crystal & theory & remark & result \\
\hline
I4/mmm Ba$_{2}$ZrS$_{4}$ (001)/Pnma Ca$_{2}$Si (001) junction & r²SCAN+rVV10 & - & work of separation per unit area 0.889 J/m2; smallest cross-interface atomic separation 2.75 angstrom \\
Fm$\bar{3}$m CaF$_{2}$ (110)/Pm$\bar{3}$m Sr$_{3}$BiN (110) junction & r²SCAN+rVV10 & - & work of separation per unit area 0.659 J/m2; smallest cross-interface atomic separation 2.50 angstrom; dipole-induced potential shift at the interface -0.333 eV \\
Pm$\bar{3}$m SrTiO$_{3}$ (100)/R$\bar{3}$m RbLaO$_{2}$ (10$\bar{1}$4) junction & r²SCAN+rVV10 & - & work of separation per unit area 2.55 J/m2; smallest cross-interface atomic separation 1.90 angstrom; dipole-induced potential shift at the interface 3.08 eV \\
Im$\bar{3}$m Cs (100)/I$\bar{4}$2m Cu$_{2}$CdSiTe$_{4}$ (001) junction & r²SCAN+rVV10 & this method failed a lab check: work of separation & work of separation per unit area 1.07 J/m2 \\
CuZn(110) on NaTaO3(001) (orthorhombic perovskite structure) & r²SCAN+rVV10 & this method failed a lab check: a work of adhesion's change between two substrates & interface separation energy 0.790 J/m2; metal–substrate work of adhesion W$_{a}$ (not exceeding 2σ_metal) 0.793 J/m2; equilibrium contact angle 121 ° \\
Fd-3m CoCr2O4(100) on P4/nmm NdOCl(001) & r²SCAN+rVV10 & - & work of separation per unit area 1.40 J/m2; smallest cross-interface atomic separation 2.32 angstrom; dipole-induced potential shift at the interface 0.21 eV \\
I4122 CdAs2(100) on P4/nmm AgLaOS(001) & r²SCAN+rVV10 & - & work of separation per unit area 0.964 J/m2; smallest cross-interface atomic separation 2.45 angstrom; dipole-induced potential shift at the interface -0.966 eV \\
Fd-3m Si(100) on Fm-3m MgSe(100) & r²SCAN+rVV10 & - & work of separation per unit area 0.826 J/m2; smallest cross-interface atomic separation 2.72 angstrom; dipole-induced potential shift at the interface 1.33 eV \\
P4/nmm BaZrN$_{2}$ (001)/I4/mmm Bi$_{2}$O$_{2}$Te (103) junction & r²SCAN+rVV10 & - & work of separation per unit area 0.96 J/m2; smallest cross-interface atomic separation 2.22 angstrom; dipole-induced potential shift at the interface -2.04 eV \\
Fm$\bar{3}$m Au (111)/R$\bar{3}$m Ba$_{3}$As$_{2}$O$_{8}$ (0001) junction & r²SCAN+rVV10 & this method failed a lab check: work of separation & work of separation per unit area 0.485 J/m2 \\
P6$_{2}$22 NbGe$_{2}$ (0001)/Fd$\bar{3}$m TiW (111) [bcc (111)] junction & r²SCAN+rVV10 & - & work of separation per unit area 4.70 J/m2; smallest cross-interface atomic separation 2.54 angstrom; contact potential difference 0.93 eV \\
P4/mmm MnPd(110) on Pm-3m ErMg(110) & r²SCAN+rVV10 & - & work of separation per unit area 2.86 J/m2; smallest cross-interface atomic separation 2.55 angstrom; contact potential difference 0.34 eV \\
P63/mmc AuSn(10-11) on P213 RuSi(100) & r²SCAN+rVV10 & this method failed a lab check: work of separation & work of separation per unit area 2.41 J/m2 \\
Ia$\bar{3}$ Sc$_{2}$O$_{3}$ (100)/Pca2$_{1}$ HfO$_{2}$ (100) junction, coincidence cell 2 & r²SCAN+rVV10 & - & work of separation per unit area 1.89 J/m2; smallest cross-interface atomic separation 2.08 angstrom; dipole-induced potential shift at the interface -0.392 eV \\
CoAl (110) coating on MgO (001) & r²SCAN+rVV10 & this method failed a lab check: a work of adhesion's change between two substrates & interface separation energy 0.71 J/m2; metal–substrate work of adhesion W$_{a}$ (not exceeding 2σ_metal) 0.71 J/m2; equilibrium contact angle 137 ° \\
P6$_{3}$/mmc Dy (10$\bar{1}$1)/Fm$\bar{3}$m SnTe (110) junction & r²SCAN+rVV10 & this method failed a lab check: work of separation & work of separation per unit area 2.16 J/m2 \\